| compound | symmetry | method | twice the first moment of the Eliashberg function α²F(ω) in r2SCAN [meV²] | logarithmic average phonon frequency ω_log in r2SCAN [meV] |
|---|---|---|---|---|
| TbCu4Hg | F-43m | r²SCAN | 76 | 13.0 |